First-principles data

## monolayer Bi2Te3 on Cu(100)
r2SCAN+rVV10 results
W_ad (unrelaxed): 1.153 J/m²
sheet-to-surface distance: 2.302 Å
WF of the contact: 4.639 eV
vacuum level with the sheet relative to that without it: -0.304 eV

## orthorhombic Sn₅Cd₂Se₃Te₄ (Imm2, #44), same cell size and shape as Sn₅Zn₂Se₃Te₄
vdW-DF2 results
calculated band gap: 0.00 eV

## trigonal HfNbMoN₃ (P312, #149)
GGA-PBEsol results
lowest zone-center optical phonon frequency (negative if imaginary): 145.4 1/cm
phonon contribution to the basal-plane electrical resistivity at 300 K: 19.55 μΩ cm
phonon resistivity ρ_ph parallel to c at T = 300 K: 29.33 μΩ cm
electron-phonon interaction constant lambda: 0.180
300 K electron mean free path: 16.11 nm

## orthorhombic RbLi(BH₄)₂ (Cmc2₁, #36)
r²SCAN results
band-gap shift per unit pressure: -35.1 meV/GPa
calculated slope of E_g versus the natural logarithm of volume: 0.56 eV
bulk modulus B: 16.1 GPa